{"compound": "BaNiO3-type barium titanium selenide(11-20) surface", "system": "terminated by half a plane of Se over BaTiSe", "method": "r²SCAN+rVV10", "WF [eV]": 4.9}
{"compound": "TiNi4S4", "space_group": "No. 121", "method": "SevenNet-l3i5 (machine-learned potential)", "K0 [GPa]": 88}
{"compound": "Ge3Si2C", "space_group": "P3m1", "method": "r²SCAN-L", "remark": "doubtful: it includes the strain energy of another functional's geometry", "ΔHf [eV atom⁻¹]": 0.4}
{"compound": "VFeSb", "space_group": "F-43m", "method": "r2SCAN", "dν/dP of the highest-wavenumber mode [cm-1/GPa]": 7.6, "−d ln ω_max/d ln V": 1.91, "lowest mode Grüneisen parameter γi, excluding modes below 50 cm-1": 1.91, "modulus of volume elasticity [GPa]": 62}